Computed values

HfVW (P3m1)
functional: r2SCAN meta-GGA
unit-cell volume: 50.50 Å³
number of atoms in the cell: 3

CdAg5Zn2 (I4/mmm)
functional: r2SCAN meta-GGA
conventional cell volume: 270.7 Å³
number of atoms in the cell: 16

rubidium hexafluoroantimonate (RbSbF6) (R-3)
functional: HSE06 hybrid DFT
volume of the conventional unit cell (hexagonal axes, Z = 3): 629.6 Å³

open-framework Si (Si24) (Cmcm)
functional: DFT (PBE)
volume of the conventional unit cell (24 atoms): 529.8 Å³
volume per atom: 22.07 Å³

Cd5S3SeTe (Imm2)
functional: vdW-DF
unit cell volume (20 atoms): 593.6 Å³

V3Mo3Ge2Si (P-62m)
functional: HSE06 hybrid DFT
conventional cell volume (Z = 1): 127.7 Å³
volume per atom: 14.19 Å³

MgHg3S2Te2 (R3m)
functional: DFT (PBEsol)
volume of the conventional unit cell (hexagonal axes, 24 atoms): 706.1 Å³

Ta4O (C2/m)
functional: DFT (PBEsol)
volume of the unit cell: 152.2 Å³
number of atoms in the cell: 10

calcium zirconium trioxide (CaZrO3) (P3m1)
functional: DFT (PBE)
volume of the conventional unit cell: 64.30 Å³
number of atoms in the cell: 5
volume per atom: 12.86 Å³

CaPtSn (Pnma)
functional: r2SCAN meta-GGA
conventional cell volume (12 atoms): 268.6 Å³

1T-chromium diselenide
functional: rev-vdW-DF2
conventional cell volume (3 atoms): 59.31 Å³

Na2HgSnSe4 (I-42m)
functional: r2SCAN meta-GGA
cell volume (16 atoms): 412.7 Å³

MgYAu4 (F-43m)
functional: DFT (PBEsol)
unit cell volume (Z = 4): 467.1 Å³
volume per atom: 19.46 Å³

zinc metavanadate (ZnV2O6) (C2)
functional: DFT (PBEsol)
conventional cell volume (Z = 2): 239.2 Å³

Hg2TlBi2 (I4/mmm)
functional: r²SCAN+rVV10
cell volume V (10 atoms): 284.1 Å³
volume per atom: 28.41 Å³

K2SrSnTe4 (I-42m)
functional: HSE12s
volume of the conventional unit cell: 598.5 Å³
number of formula units Z: 2